crystal; symmetry; system; functional; result
HfZrO4; Pc, No. 7; oxygen interstitial adjacent to an oxygen interstitial, chemically ordered alloy; HSE06; association energy for (O_{i}–O_{i})[0] formed from O_{i}[0] + O_{i}[0] (energy cost of separating the pair) 0.15 eV
monoclinic HfO2; -; aluminum replacing hafnium adjacent to an oxygen vacancy; HSE06; "association energy for (Al_{Hf}–V_{O})[2+] formed from Al_{Hf}[0] + V_{O}[2+] (energy cost of separating the pair) 0.95 eV; association energy for (Al_{Hf}–V_{O})[+] formed from Al_{Hf}[-] + V_{O}[2+] (energy cost of separating the pair) 1.26 eV; association energy for (Al_{Hf}–V_{O})[0] formed from Al_{Hf}[-] + V_{O}[+] (energy cost of separating the pair) 0.62 eV; association energy for (Al_{Hf}–V_{O})[-] formed from Al_{Hf}[-] + V_{O}[0] (energy cost of separating the pair) 0.06 eV; association energy for (Al_{Hf}–V_{O})[2-] formed from Al_{Hf}[-] + V_{O}[-] (energy cost of separating the pair) -0.21 eV"